CSe2 (space group P-3m1) was studied in SG4 (remark: doubtful: it includes the strain energy of another functional's geometry), where its energy of formation equals 1.28 eV per atom.
TiMoHf2N2 (space group Amm2) was studied in r²SCAN+D3(BJ), where its energy of formation equals -1.19 eV per atom.
Within r²SCAN, ThCu2SrS4 (space group C2/m) is found to have an energy of formation of -1.52 eV per atom.
PtV3Hf2 (space group R-3m) was studied in MS2 (remark: doubtful: it includes the strain energy of another functional's geometry), where its energy of formation equals -0.46 eV per atom.
Within PET-OMat-S (machine-learned potential), InCu6Ni (space group P-6m2) is found to have an energy of formation of 0.05 eV per atom.
Zn2Si (space group Fm-3m) was studied in GGA-PBEsol, where its energy of formation equals 0.11 eV per atom.
TiB (space group Pnma) was studied in r²SCAN, where its energy of formation equals -0.89 eV per atom. Experimentally, it has a formation enthalpy of -160.2 kJ/mol (orthorhombic, 298 K).
Within SOGGA, ZnSrC2O6 (space group R-3) is found to have an energy of formation of -1.88 eV per atom.
PbCoMnZr (space group F-43m) was studied in PET-OMat-S (machine-learned potential) (remark: not the ground state), where its energy of formation equals 0.11 eV per atom.
Within r²SCAN, LiAl2TaO6 (space group R3) is found to have an energy of formation of -3.08 eV per atom.
Within r²SCAN, CaNi2O5 (space group Pmmn) is found to have an energy of formation of -1.39 eV per atom.
Ga2CoTi2 (space group I4_1/amd) was studied in r²SCAN, where its energy of formation equals -0.46 eV per atom.